r²SCAN with HSE06 band edges run on cerussite (PbCO3) (No. 62), Tl_Pb, in the growth that favours it most (remark: further charges may be stable) finished: E_form (EF at midgap) = -0.15 eV
r²SCAN with HSE06 band edges run on monazite-type SrSeO4, F_O, site 4e at 0.33 0.61 0.02, in equilibrium with the phases into which the crystal would decompose finished: E_form (EF at midgap) = 1.07 eV